Q: What does DFT-r2SCAN give for RbGa3(SeO3)2F6 [P63mc]?
A: The elastic modulus c11 is 124 GPa, the elastic modulus c12 is 33.6 GPa, the elastic modulus c13 is 14.5 GPa, the elastic modulus c33 is 41.4 GPa and the elastic modulus c44 is 14.0 GPa.